First-principles data

We ran r2SCAN50 on hexagonal perovskite barium nickelate (+3% (0001) biaxial strain, out-of-plane dimension fixed) and found that its calculated minimum direct band gap is 6.134 eV. When NiSrSeO₆ in P312 is calculated with evGW0@r2SCAN, the calculated minimum direct band gap is 3.368 eV.